{"formula": "ZnInAsTe", "sg": "R3m", "xc": "r2SCAN+rVV10", "constant-volume heat capacity at 50 K [J/(mol K)]": 39.6, "constant-volume heat capacity at 100 K [J/(mol K)]": 71.2, "constant-volume heat capacity at 200 K [J/(mol K)]": 90.4, "constant-volume heat capacity at 298 K [J/(mol K)]": 95.6, "constant-volume heat capacity at 600 K [J/(mol K)]": 98.8, "constant-volume heat capacity at 1000 K [J/(mol K)]": 99.2}
{"formula": "Rb4Pa3PuSe8", "sg": "R-3m", "xc": "r2SCAN+rVV10", "E above hull [meV per atom]": 18, "atomization energy per atom [eV atom⁻¹]": 4.70, "total density of states (TDOS) at EF [per eV per atom]": 0.42, "Sommerfeld constant without mass enhancement [mJ/(mol K²)]": 15.8, "ρ_calc [g/cc]": 6.41, "SOC-corrected formation energy [eV atom⁻¹]": -1.594}
{"formula": "Cu2PtGa", "sg": "Pmmn", "xc": "r2SCAN", "E above hull [meV per atom]": 26, "atomization energy per atom [eV atom⁻¹]": 4.41, "total density of states (TDOS) at EF [per eV per atom]": 0.28, "Sommerfeld constant without mass enhancement [mJ/(mol K²)]": 2.68, "ρ_calc [g/cc]": 12.4, "SOC-corrected formation energy [eV atom⁻¹]": -0.311}
{"formula": "AgPS3", "sg": "C2/m", "xc": "r2SCAN", "constant-volume heat capacity at 50 K [J/(mol K)]": 39.0, "constant-volume heat capacity at 100 K [J/(mol K)]": 66.5, "constant-volume heat capacity at 200 K [J/(mol K)]": 95.0, "constant-volume heat capacity at 298 K [J/(mol K)]": 108.0, "constant-volume heat capacity at 600 K [J/(mol K)]": 120.0, "constant-volume heat capacity at 1000 K [J/(mol K)]": 123.0}